BeCd3TeS3 in Amm2 by SCAN -> volume of the conventional unit cell 390.0 Å³, number of atoms in the cell 16
CdHgSTe in R3m by Stillinger-Weber (force field) -> volume of the conventional unit cell (hexagonal axes) 349.4 Å³, number of formula units Z 3
Al6Ge5 (aluminum germanide) in R-3c by r²SCANh -> volume of the conventional unit cell (hexagonal axes, 66 atoms) 1319 Å³
PbSn2TeSe2 in I4/mmm by PBEsol -> volume of the conventional unit cell (Z = 2) 347.5 Å³
bcc elemental ruthenium by r²SCAN-L -> volume of the conventional unit cell (2 atoms) 28.44 Å³, volume per atom 14.22 Å³
WVSe4 (tungsten vanadium selenide) in P-6m2 by rev-vdW-DF2 -> volume of the conventional unit cell (Z = 1) 122.0 Å³, volume per atom 20.33 Å³
Sr2CaSi2N2 in P21/m by r2SCAN -> volume of the conventional unit cell (14 atoms) 291.2 Å³
wolframite-type zinc tungsten oxide by PBEsol -> volume of the conventional unit cell 130.8 Å³, number of formula units Z 2
MgGeAs2 in I-42d by r2SCAN -> volume of the conventional unit cell 394.6 Å³, number of formula units Z 4
Ag4VO4Cl in I-4 by r²SCAN+rVV10 -> volume of the conventional unit cell 319.8 Å³, number of atoms in the cell 20
SiC (carborundum) in R3m by PET-OMAD-S (machine-learned potential) -> volume of the conventional unit cell (hexagonal axes, Z = 12) 259.1 Å³
CaCrO4 (calcium chromate(VI)) in Imma by CHGNet 0.3.0 (machine-learned potential) -> volume of the conventional unit cell 359.0 Å³, number of atoms in the cell 24